First-principles data

* SrZrSe3 (Pnma): r²SCAN+rVV10 cell volume 515.0 Å³, number of atoms in the cell 20
* AlB2-type hafnium diboride: rMS-RPBEl cell volume (Z = 1) 29.71 Å³
* Mg₁₄MnFeO₁₆ (Pmmm): r²SCAN+U cell volume (Z = 1) 304.0 Å³
* NaLiTl₂Te₄ (I4̄2m): HSEsol cell volume 497.6 Å³, number of formula units Z 2, volume per atom 31.10 Å³
* HfTiIr₂Ni₄Ge₄ (I4mm): HSE06 cell volume 331.6 Å³, number of atoms in the cell 24
* Cd₂ZnSe₃ (P31m): r2SCAN cell volume 320.2 Å³, number of formula units Z 2, volume per atom 26.68 Å³
* Y₁₀Ga₃Si₃ (P6̄2m): r²SCAN+rVV10 cell volume (16 atoms) 406.2 Å³
* AcSbTe₃Se (P4mm): r²SCAN+rVV10 cell volume (Z = 2) 372.1 Å³, volume per atom 31.01 Å³
* MnFe2Co3 (P-62m): r2SCAN cell volume 68.76 Å³, number of atoms in the cell 6
* NaSbTe₂ (P4mm): sX-LDA cell volume 119.1 Å³, number of formula units Z 1
* Sb₂Se₃ (antimony triselenide) (Pnma): MACE-MPA-0+D3(BJ) (machine-learned potential) cell volume (20 atoms) 547.5 Å³, volume per atom 27.37 Å³
* Zn₇S₃SeTe₃ (R3m): PET-OMat-S (machine-learned potential) cell volume (hexagonal axes, 42 atoms) 1032 Å³
* SnBi₂PbO₆ (R3): MACE-MPA-0+D3(BJ) (machine-learned potential) cell volume (hexagonal axes, 60 atoms) 961.5 Å³, volume per atom 16.02 Å³
* CrTiSiN (R3m): r2SCAN cell volume (hexagonal axes, Z = 3) 141.2 Å³
* Cu₂ZnGeSTe₃ (Amm2): PET-OMat-S (machine-learned potential) cell volume 820.6 Å³, number of formula units Z 4
* InBNSb (P3m1): PBEsol cell volume 133.5 Å³, number of atoms in the cell 8